Calculated properties

MoSe0.233Te1.767 (P63/mmc), random alloy
functional: r2SCAN+rVV10
heat of mixing: 6.4 meV per atom
regular-solution interaction parameter: 0.093 eV per shared site
crystallographic density D_x: 7.47 g/cm^3
relative volume of mixing ΔV_mix/V_Vegard: 0.5 %

Ni1 O6 Pt1 Sb1 (P4_2nm)
functional: r2SCAN+U
ω_p: 0.59 eV
root-mean-square Fermi velocity: 0.92 ×10⁵ m/s
electrical resistivity times electron MFP: 141 ×10⁻¹⁶ Ω m²
plasma frequency along the direction where it is lowest: 0.51 eV
highest plasma frequency ω_p in any direction: 0.62 eV
figure of merit ρλ along the optimal transport axis: 129 ×10⁻¹⁶ Ω m²

SrIn3 (Cmcm)
functional: r2SCAN
volume-normalized absorption cross section of a small nanosphere in water (400–700 nm): 12 μm²/μm³
volume-normalized absorption cross section of a small nanosphere in water (700–1350 nm): 3.2 μm²/μm³

tetragonal BaTiO3 (P4mm), S on O's site, site 1b at 0.5 0.5 0.04, in the growth that favours it most
functional: r2SCAN with HSE06 band edges
remark: By its imaginary polar vibration the perfect crystal would distort at 0 K, and these numbers are for the undistorted form
midgap formation energy: 2.46 eV

Er1 F1 Ni15 O55 Y16 (R3m)
functional: r2SCAN+U
formation energy from the elements: -2.30 eV atom⁻¹

Cu5 La12 Sn1 (Immm)
functional: r2SCAN
ω_p: 1.83 eV
root-mean-square Fermi velocity: 2.02 ×10⁵ m/s
electrical resistivity times electron MFP: 32.3 ×10⁻¹⁶ Ω m²
plasma frequency along the direction where it is lowest: 1.77 eV
highest plasma frequency ω_p in any direction: 1.91 eV
figure of merit ρλ along the optimal transport axis: 31.3 ×10⁻¹⁶ Ω m²

Co1 Ga2 (Cmcm)
functional: r2SCAN
net spin moment: 0.00 μB/atom

Ba3 O12 Sr1 Ti4 (I4mm)
functional: r2SCAN
CBM effective mass: 0.71 m_0

YbThSi2O7 (C2)
functional: r2SCAN
electric field gradient V_zz at Th: 47.8 ×10²¹ V/m²
asymmetry parameter of the electric field gradient at Th: 0.66
absolute value of the nuclear quadrupole coupling constant of thorium: 3591 MHz
highest zero-field quadrupole resonance frequency of the Th nuclei: 1004 MHz
electric field gradient V_zz at Si: 2.00 ×10²¹ V/m²
asymmetry parameter of the electric field gradient at Si: 0.27

B1 Pd5(11-1) slab (P2_1/c)
functional: r2SCAN
r2SCAN molecular adsorption energy of CO2: -0.33 eV

Cd1 Te5 Zn4 (P3m1)
functional: r2SCAN
net spin moment: 0.00 μB/atom

Al1 Hf2 Rh3 (P-3m1)
functional: r2SCAN
Hf 5d orbital occupancy per atom: 2.8
centroid of the occupied Hf 5d PDOS (E_F = 0): -3.31 eV
Rh 4d orbital occupancy per atom: 8.3
centroid of the occupied Rh 4d PDOS (E_F = 0): -3.37 eV
Al 3p orbital occupancy per atom: 2.2
centroid of the occupied Al 3p PDOS (E_F = 0): -3.92 eV

Cu1 F6 Pt1 (P-1), Cr_Cu defect (site 1 of 2), 1 of 6 replaced
functional: B3LYP
net spin magnetic moment per cell: 7 Bohr magnetons
largest local spin magnetic moment μ_spin: 2.815 Bohr magnetons

Br8 Ga2 In1 Rb1 (P-3)
functional: r2SCAN+rVV10
computed energy gap: 3.05 eV

chalcopyrite-type BeSiP2, P_Si defect, at the chemical potential limit most favorable to the defect
functional: r2SCAN with HSE06 band edges
midgap formation energy: 0.45 eV

Na4 O8 Ru1 Sc3 (R-3m)
functional: r2SCAN
Weiss temperature: -6.0 K

O10 Os2 Pm3 (C2/m)
functional: HSE06
remark: 4f moments left out
largest unsigned sphere-projected magnetic moment among osmium sites: 0.68 Bohr magnetons

Ge in place of Si at the interface of C49-TiSi2(131) on Si(111), 1.3×10¹⁴ per cm²
functional: r2SCAN
remark: an idealized interface; this method failed its lab check
energy on the substitutional site in the interior of Si relative to the main interface site: 0.07 eV
E(Si site, 6th atomic layer of Si) − E(main interface site): 0.06 eV
energy difference ΔE (substitutional site in the 3rd Si atomic plane minus main interfacial site): 0.03 eV
ΔE vs. main interface site (Si site, atomic layer 1 of Si): 0.00 eV
substitutional site energy on the Si site in the first atomic layer of C49-TiSi2, relative to the main interface site: 0.03 eV
substitutional impurity energy on the Si site in bulk C49-TiSi2, relative to the main interface site: 0.37 eV

YCu5/InAlP2(001) Schottky contact
functional: r2SCAN
interface energy: -0.07 J/m^2

V2CTe2 (P-3m1)
functional: r2SCAN+rVV10
reflectance trough wavelength: 520 nm
reflectivity at the dip wavelength: 38 %

BaLaAuTeSe2 (Cmcm), Sr on Au's site, in the growth that favours it most
functional: r2SCAN+rVV10 with HSE06 band edges
energy of formation for net charge +1 with the electron chemical potential at the VBM: 2.40 eV
energy of formation for net charge 0 with the electron chemical potential at the VBM: 4.13 eV

Na2CdSnS4 (I-4), holes
functional: HSE06 + SOC
thermoelectric power at 900 K and a carrier density of 1e+18 cm⁻³: 704 μV/K
thermoelectric power at 900 K and a carrier density of 1e+19 cm⁻³: 506 μV/K
thermoelectric power at 900 K and a carrier density of 1e+20 cm⁻³: 314 μV/K
thermoelectric power at 900 K and a carrier density of 1e+21 cm⁻³: 148 μV/K

O10 P2 Sr1 V2 (Fdd2)
functional: r2SCAN+U
formation energy from the elements: -2.73 eV atom⁻¹

P6_3/mmc Lu(10-10)/P6_3/mmc Zr2InN(10-10) junction
functional: r2SCAN+rVV10
interface separation energy: 1.92 J/m^2
smallest cross-interface atomic separation: 2.39 Å
interfacial contact potential: -0.171 eV